First-principles data

| formula | space group | method | E_coh (AFQMC) [eV atom⁻¹] | fraction of the cohesive energy due to electron correlation [%] |
|---|---|---|---|---|
| KAsF6 | R-3 | AFQMC on cohesion (with the RPA's size correction) | 3.75 | 39 |
| NaAlC | P4/nmm | AFQMC on cohesion (with the RPA's size correction) | 3.99 | 38 |